With r2SCAN + spin-orbit coupling, we obtain for electrons in Ba4BiAsO (I4mm) (remark: The undoped crystal's own electrons and holes change the coefficient by 10 μV/K or more up to 10¹⁸ per cm³ at 600 K and up to 10¹⁹ at 900 K, and the second set's often at heavier doping and lower temperature too. Those values hang on the gap, and on giving electrons and holes the same relaxation time. r2SCAN usually makes a gap too narrow. HSE06 gives these bands a gap of 0.70 eV) a highest power factor over relaxation time (with a coefficient of at least 100 microvolt per K, 300 K) of 2.5 ×10¹⁰ W/(m K² s), a highest power factor over relaxation time (with a coefficient of at least 100 microvolt per K, 600 K) of 6.7 ×10¹⁰ W/(m K² s) and a highest power factor over relaxation time (with a coefficient of at least 100 microvolt per K, 900 K) of 20 ×10¹⁰ W/(m K² s).

With r2SCAN, we obtain for the (021) face of YBiO₄ (C2/c) (terminated by half a plane of O over O, half a plane of O and O) a calculated gap at face of 0.75 eV.

Calculations on BaCu₂O₄ (Pnma) with r2SCAN+U yield a shear modulus of 26 GPa and a Young's modulus of 68 GPa.

With r2SCAN, we obtain for Rb2Cr4O13 (P21/c) a nearest neighbours (Cr–O) of 1.57 Å and a nearest neighbours (Rb–O) of 2.89 Å.